At the r2SCAN level, ZnS [P3m1] shows a mean linear thermal expansivity at 200 K of 6.1 ppm/°C, a mean linear thermal expansivity at room temperature of 7.4 ppm/°C, a mean linear thermal expansivity at 400 K of 7.9 ppm/°C, a mean linear thermal expansivity at 500 K of 8.2 ppm/°C, a mean linear thermal expansivity at 700 K of 8.4 ppm/°C and a mean linear thermal expansivity at 1000 K of 8.5 ppm/°C. Measurements on ZnS (phase not stated) find a linear thermal expansion coefficient of 6.6 10⁻⁶/K (Kodak Irtran 2).
According to r2SCAN, Pd5Si [Cmcm] has a mean Bader charge on palladium atoms of -0.20 e and a mean Bader charge on silicon atoms of 0.98 e.
According to r2SCAN+rVV10 with HSE06 band edges, the Cu(111)/Cu₂O(111) interface has a ΦBn of 0.88 eV.
At the PBEsol level, MgZn3S2Te2 [R3m] shows a cell volume per atom of 24.4 Å^3/atom.
At the r2SCAN+U level, monoclinic Pb₃Cu₃P₄O₁₆ [C2/c, #15] shows an average Bader volume of Pb of 22.7 Å3, an average Bader volume of Cu of 9.9 Å3, an average Bader volume of P of 2.8 Å3 and an average Bader volume of O of 14.8 Å3.
According to r2SCAN+rVV10, tetragonal LaSr₄Se₅ [I4/mmm, #139] has a CIE L* of 41, a CIE a* of -3, a CIELAB yellow-blue coordinate b* of -9 and a chroma (C*ab) of 9.
At the r2SCAN level, hexagonal Ga₃Pd₂NiMg₃ [P-62m, #189] shows a N_3d(EF) of Ni in states/(eV·Ni atom) of 0.40, a N_4d(EF) of Pd in states/(eV·Pd atom) of 0.13, a N_4s(EF) of Ga in states/(eV·Ga atom) of 0.083 and a N_4p(EF) of Ga in states/(eV·Ga atom) of 0.44.
At the r2SCAN level, tetragonal RuNiZr₂Sb₂ [I-42d, #122] shows a static dielectric constant of 25.4.
At the r2SCAN level, rhombohedral Cu₆Pt₁₂Ni [R-3, #148] shows a plasma energy of 2.66 eV, a root mean square (RMS) electron velocity on the Fermi surface of 2.25 ×10⁵ m/s, an electrical resistivity times electron MFP of 17.8 ×10⁻¹⁶ Ω m², a smallest intraband plasma frequency of 2.59 eV, a largest principal plasma frequency of 2.78 eV and a product of bulk resistivity and mean free path (ρ0λ) along the optimal axis of 16.6 ×10⁻¹⁶ Ω m².
According to r2SCAN, monoclinic GaIn₃Sc₆ [P2₁/m, #11] has a ρ × λ (worst axis) of 45.0 ×10⁻¹⁶ Ω m² and a spin polarisation of the current of -14 %.
At the MACE-MPA-0 (machine-learned potential) level, beta-MoZnO₄ (-1.5% uniaxial strain along [001]) shows a softest optical mode frequency at q = 0 (negative if unstable) of 77.83 cm-1.
At the r2SCAN level, tetragonal In₂Ag₉Mg [P4/mmm, #123] shows a NN Ag–Ag separation of 2.90 angstrom, a Mg–Ag nearest-neighbor distance of 2.90 angstrom and an Ag–In nearest-neighbor distance of 2.95 angstrom.
According to r2SCAN, tetragonal Pt₂PdY [P4/mmm, #123] has a C11 of 227 GPa, a C12 of 143 GPa, a C13 of 137 GPa, a C33 of 231 GPa, a C44 of 84.5 GPa and a C66 of 91.2 GPa.
At the r2SCAN level, triclinic Mg₂La₁₃ [P-1, #2] shows a plasma energy of 2.02 eV, a root mean square (RMS) electron velocity on the Fermi surface of 2.14 ×10⁵ m/s, an electrical resistivity times electron MFP of 27.9 ×10⁻¹⁶ Ω m², a smallest intraband plasma frequency of 1.89 eV, a largest principal plasma frequency of 2.12 eV and a product of bulk resistivity and mean free path (ρ0λ) along the optimal axis of 25.6 ×10⁻¹⁶ Ω m².
According to HSE06+SOC, electrons in Li4Ba3Sb4 [Immm] has a (PF/τ)_max (300 K) of 7.9 ×10¹⁰ W/(m K² s), a (PF/τ)_max (600 K) of 13 ×10¹⁰ W/(m K² s) and a (PF/τ)_max (900 K) of 17 ×10¹⁰ W/(m K² s).
According to r2SCAN, tetragonal YB₄ [P4/mbm, #127] has an interband ε2 at 0.5 eV of 53, an interband ε2 at 0.75 eV of 44, an interband ε2 at 1 eV of 28, an interband ε2 at 1.25 eV of 14, an interband ε2 at 1.5 eV of 9.4 and an interband ε2 at 2 eV of 7.3.
According to r2SCAN+U, Sc2AlCrO6 [R3] has an AFM ordering temperature (TN) of 1.5 K, a molecular-field ordering temperature of 2.0 K, a Curie–Weiss θ of -2.1 K, a bandwidth of spin-wave excitations of 0.35 meV, a spin-wave velocity vsw (maximum) of 0.24 km s⁻¹ and a minimum spin-wave velocity of 0.13 km s⁻¹.
According to HSE06, rhombohedral PuCl₆ [R-3, #148] has a theoretical smallest direct band-gap energy Eg,dir of 1.74 eV.
According to r2SCAN, monoclinic RuYF₆ [C2/m, #12] has a Curie–Weiss θ of -4.4 K.
According to r2SCAN, hexagonal AlAu₂Ba [P6₃/mmc, #194] has a reflectivity at 450 nm of 44 %, a reflectivity at 550 nm of 62 %, a reflectivity at 633 nm of 60 % and a reflectivity at 650 nm of 60 %.
At the r2SCAN level, tetragonal AlZn₄Sr₅ [P4/mmm, #123] shows a CIE L* of 83, a CIE a* of -2, a CIELAB yellow-blue coordinate b* of 0.00 and a chroma (C*ab) of 2.
At the r2SCAN level, monoclinic Pd₈Ge₂Se [C2/m, #12] shows a ρ × λ (worst axis) of 25.8 ×10⁻¹⁶ Ω m².
According to r2SCAN, monoclinic Zn₃BiBa₅KGe₅O₂₁ [P2₁, #4] has an E_f of -2.17 eV atom⁻¹.
At the HSE06 level, a vacant nitrogen site in monoclinic Hf₃O₃N₂ [Cm, #8] (site 2a at 0.16 0 0.51) (remark: further charges may be stable) shows a transition level ε(3+/2+) measured from the VBM of 1.66 eV, a transition level ε(3+/2+) measured down from the CBM of 2.77 eV, a transition level ε(2+/1+) measured from the VBM of 2.15 eV, a transition level ε(2+/1+) measured down from the CBM of 2.28 eV, a transition level ε(1+/0) measured from the VBM of 4.00 eV and a transition level ε(1+/0) measured down from the CBM of 0.43 eV.